DFT results

Calculations on ordered Mg0.8Cd0.2Se (space group P3m1, No. 156) (at 300 K) with r²SCAN+rVV10 yield a cubic anharmonic force as a percentage of the harmonic force at classical thermal displacements of 22 and a percent 4-phonon contribution to τ⁻¹ of heat-carrying phonons of 18.
With r2SCAN meta-GGA, we obtain for the copper zinc tin oxide CuZnSnO4 (space group Imma, No. 74) (at 600 K) a cubic anharmonic force as a percentage of the harmonic force at classical thermal displacements of 25, a percent 4-phonon contribution to τ⁻¹ of heat-carrying phonons of 10 and a percentage of lattice thermal conductivity from wave-like tunnelling of 6.
Calculations on Sr2CaPtO6 (space group P21/c) (at 300 K) with r2SCAN meta-GGA yield a cubic anharmonic force as a percentage of the harmonic force at classical thermal displacements of 15, a percent 4-phonon contribution to τ⁻¹ of heat-carrying phonons of 10 and a percentage of lattice thermal conductivity from wave-like tunnelling of 11.
Calculations on RhPS (space group P213, No. 198) (at 600 K) with r2SCAN meta-GGA yield a cubic anharmonic force as a percentage of the harmonic force at classical thermal displacements of 14, a percent 4-phonon contribution to τ⁻¹ of heat-carrying phonons of 4 and a percentage of lattice thermal conductivity from wave-like tunnelling of 1.
With r²SCAN+rVV10, we obtain for the magnesium gallium iodide MgGa2I8 (space group C2/m, No. 12) (at 300 K) a cubic anharmonic force as a percentage of the harmonic force at classical thermal displacements of 21, a percent 4-phonon contribution to τ⁻¹ of heat-carrying phonons of 16 and a percentage of lattice thermal conductivity from wave-like tunnelling of 18.
With r2SCAN meta-GGA, we obtain for ordered In0.25Ga0.75N (space group P3m1, No. 156) (at 300 K) a cubic anharmonic force as a percentage of the harmonic force at classical thermal displacements of 15, a percent 4-phonon contribution to τ⁻¹ of heat-carrying phonons of 5 and a percentage of lattice thermal conductivity from wave-like tunnelling of 0.00.
With r²SCAN+rVV10, we obtain for ordered Ba0.25Ca0.75Se (space group P63/mmc, No. 194) (at 600 K) a cubic anharmonic force as a percentage of the harmonic force at classical thermal displacements of 26, a percent 4-phonon contribution to τ⁻¹ of heat-carrying phonons of 15 and a percentage of lattice thermal conductivity from wave-like tunnelling of 11.
With r2SCAN meta-GGA, we obtain for NZP-type RbTi2(PO4)3 (at 600 K) a cubic anharmonic force as a percentage of the harmonic force at classical thermal displacements of 19, a percent 4-phonon contribution to τ⁻¹ of heat-carrying phonons of 30 and a percentage of lattice thermal conductivity from wave-like tunnelling of 63.
With r²SCAN+rVV10, we obtain for the indium tin sulfide In2SnS (space group I-42d, No. 122) (at 300 K) a cubic anharmonic force as a percentage of the harmonic force at classical thermal displacements of 21, a percent 4-phonon contribution to τ⁻¹ of heat-carrying phonons of 22 and a percentage of lattice thermal conductivity from wave-like tunnelling of 2.
Calculations on manganese(II) metasilicate (MnSiO3) (space group Pbcn, No. 60) (at 300 K) with r²SCAN+U yield a cubic anharmonic force as a percentage of the harmonic force at classical thermal displacements of 14, a percent 4-phonon contribution to τ⁻¹ of heat-carrying phonons of 18 and a percentage of lattice thermal conductivity from wave-like tunnelling of 31.
With r2SCAN meta-GGA, we obtain for MnCr2Se3S (space group Cm, No. 8) (at 300 K) a cubic anharmonic force as a percentage of the harmonic force at classical thermal displacements of 17, a percent 4-phonon contribution to τ⁻¹ of heat-carrying phonons of 6 and a percentage of lattice thermal conductivity from wave-like tunnelling of 3.
With r²SCAN+rVV10, we obtain for As2Te5 (space group C2/m, No. 12) (at 300 K) a cubic anharmonic force as a percentage of the harmonic force at classical thermal displacements of 20, a percent 4-phonon contribution to τ⁻¹ of heat-carrying phonons of 13 and a percentage of lattice thermal conductivity from wave-like tunnelling of 6.
With r²SCAN+rVV10, we obtain for the potassium lanthanum chloride K2LaCl5 (space group Pnma, No. 62) (at 300 K) a cubic anharmonic force as a percentage of the harmonic force at classical thermal displacements of 24, a percent 4-phonon contribution to τ⁻¹ of heat-carrying phonons of 11 and a percentage of lattice thermal conductivity from wave-like tunnelling of 33.
With r²SCAN+rVV10, we obtain for the lanthanum gallium selenide LaGaSe2 (space group Cm, No. 8) (at 300 K) a cubic anharmonic force as a percentage of the harmonic force at classical thermal displacements of 19, a percent 4-phonon contribution to τ⁻¹ of heat-carrying phonons of 6 and a percentage of lattice thermal conductivity from wave-like tunnelling of 5.
With r²SCAN+rVV10, we obtain for the rubidium lanthanum selenide RbLaSe4 (space group P4/nbm, No. 125) (at 300 K) a cubic anharmonic force as a percentage of the harmonic force at classical thermal displacements of 22, a percent 4-phonon contribution to τ⁻¹ of heat-carrying phonons of 9 and a percentage of lattice thermal conductivity from wave-like tunnelling of 9.
Calculations on Ba3NiNb2O9 (space group P-3m1) (at 300 K) with r²SCAN+U yield a cubic anharmonic force as a percentage of the harmonic force at classical thermal displacements of 14, a percent 4-phonon contribution to τ⁻¹ of heat-carrying phonons of 6 and a percentage of lattice thermal conductivity from wave-like tunnelling of 9.
With r2SCAN meta-GGA, we obtain for the strontium zinc phosphide Sr3Zn2P4 (space group C2/m, No. 12) (at 600 K) a cubic anharmonic force as a percentage of the harmonic force at classical thermal displacements of 29, a percent 4-phonon contribution to τ⁻¹ of heat-carrying phonons of 10 and a percentage of lattice thermal conductivity from wave-like tunnelling of 11.
With r²SCAN+U, we obtain for the magnesium iron rhodium oxide MgFeRhO4 (space group P4122, No. 91) (at 600 K) a cubic anharmonic force as a percentage of the harmonic force at classical thermal displacements of 22, a percent 4-phonon contribution to τ⁻¹ of heat-carrying phonons of 7 and a percentage of lattice thermal conductivity from wave-like tunnelling of 6.
Calculations on the copper manganese tin telluride Cu2MnSnTe4 (space group I-42m, No. 121) (at 300 K) with r²SCAN+rVV10 yield a cubic anharmonic force as a percentage of the harmonic force at classical thermal displacements of 22, a percent 4-phonon contribution to τ⁻¹ of heat-carrying phonons of 19 and a percentage of lattice thermal conductivity from wave-like tunnelling of 1.
Calculations on lithium nitrate (LiNO3) (space group R-3c, No. 167) (at 300 K) with r2SCAN meta-GGA yield a cubic anharmonic force as a percentage of the harmonic force at classical thermal displacements of 14.
With r2SCAN meta-GGA, we obtain for Sr2AgSbO6 (space group P21/c, No. 14) (at 300 K) a cubic anharmonic force as a percentage of the harmonic force at classical thermal displacements of 17, a percent 4-phonon contribution to τ⁻¹ of heat-carrying phonons of 11 and a percentage of lattice thermal conductivity from wave-like tunnelling of 9.
With r2SCAN meta-GGA, we obtain for BaY2Ge3O10 (space group P21/m, No. 11) (at 600 K) a cubic anharmonic force as a percentage of the harmonic force at classical thermal displacements of 22, a percent 4-phonon contribution to τ⁻¹ of heat-carrying phonons of 17 and a percentage of lattice thermal conductivity from wave-like tunnelling of 35.
With r2SCAN meta-GGA, we obtain for wurtzite gallium monoarsenide (space group P63mc, No. 186) (at 300 K) a cubic anharmonic force as a percentage of the harmonic force at classical thermal displacements of 16, a percent 4-phonon contribution to τ⁻¹ of heat-carrying phonons of 10 and a percentage of lattice thermal conductivity from wave-like tunnelling of 0.00.
Calculations on the strontium chromium nitride Sr5Cr2N6 (space group C2/c, No. 15) (at 300 K) with r2SCAN meta-GGA yield a cubic anharmonic force as a percentage of the harmonic force at classical thermal displacements of 15, a percent 4-phonon contribution to τ⁻¹ of heat-carrying phonons of 18 and a percentage of lattice thermal conductivity from wave-like tunnelling of 24.
Calculations on spinel cobalt(II,III) sulfide (at 600 K) with r2SCAN meta-GGA yield a cubic anharmonic force as a percentage of the harmonic force at classical thermal displacements of 22, a percent 4-phonon contribution to τ⁻¹ of heat-carrying phonons of 8 and a percentage of lattice thermal conductivity from wave-like tunnelling of 3.
With r2SCAN meta-GGA, we obtain for the copper gallium aluminum oxide Cu2GaAlO4 (space group P-3m1, No. 164) (at 600 K) a cubic anharmonic force as a percentage of the harmonic force at classical thermal displacements of 23, a percent 4-phonon contribution to τ⁻¹ of heat-carrying phonons of 14 and a percentage of lattice thermal conductivity from wave-like tunnelling of 3.
With r²SCAN+rVV10, we obtain for Ca3Te2Se (space group Immm, No. 71) (at 600 K) a cubic anharmonic force as a percentage of the harmonic force at classical thermal displacements of 27, a percent 4-phonon contribution to τ⁻¹ of heat-carrying phonons of 16 and a percentage of lattice thermal conductivity from wave-like tunnelling of 5.
Calculations on Mg2NiO3 (space group P-3m1) (at 300 K) with r²SCAN+U yield a cubic anharmonic force as a percentage of the harmonic force at classical thermal displacements of 15, a percent 4-phonon contribution to τ⁻¹ of heat-carrying phonons of 6 and a percentage of lattice thermal conductivity from wave-like tunnelling of 1.
With r2SCAN meta-GGA, we obtain for C11b Ti2Pd (at 600 K) a cubic anharmonic force as a percentage of the harmonic force at classical thermal displacements of 17, a percent 4-phonon contribution to τ⁻¹ of heat-carrying phonons of 15 and a percentage of lattice thermal conductivity from wave-like tunnelling of 3.
Calculations on Ba7Br2Cl12 (space group P-6, No. 174) (at 300 K) with r²SCAN+rVV10 yield a cubic anharmonic force as a percentage of the harmonic force at classical thermal displacements of 21, a percent 4-phonon contribution to τ⁻¹ of heat-carrying phonons of 22 and a percentage of lattice thermal conductivity from wave-like tunnelling of 49.
Calculations on the strontium magnesium copper phosphide Sr3Mg2Cu2P4 (space group P-3m1, No. 164) (at 300 K) with r2SCAN meta-GGA yield a cubic anharmonic force as a percentage of the harmonic force at classical thermal displacements of 19, a percent 4-phonon contribution to τ⁻¹ of heat-carrying phonons of 6 and a percentage of lattice thermal conductivity from wave-like tunnelling of 4.
With r2SCAN meta-GGA, we obtain for double perovskite LiNd2OsO6 (at 600 K) a cubic anharmonic force as a percentage of the harmonic force at classical thermal displacements of 22, a percent 4-phonon contribution to τ⁻¹ of heat-carrying phonons of 13 and a percentage of lattice thermal conductivity from wave-like tunnelling of 25.